{"formula": "BaLa2ZnTeS4", "sg": "I4/mcm", "xc": "DFT (r2SCAN)", "cell volume per atom [Å^3/atom]": 26.4}
{"formula": "MgBi2HfO6", "sg": "R3", "case": "+1.5% shear strain between [11-20] and [0001]", "xc": "hybrid DFT (HSE06)", "remark": "doubtful: the k-points may have missed a band edge, or a crossing of bands", "calculated Eg [eV]": 4.38}
{"formula": "Mg3Pd2In4", "sg": "C2/m", "xc": "DFT (r2SCAN)", "absorption cross section per particle volume (C_abs/V) for a small sphere immersed in water, 400 to 700 nm [μm²/μm³]": 15, "absorption cross section per particle volume (C_abs/V) for a small sphere immersed in water, 700 to 1350 nm [μm²/μm³]": 3.2}
{"formula": "delta′-strontium metasilicate", "xc": "hybrid DFT (HSE06)", "calculated Eg [eV]": 6.59}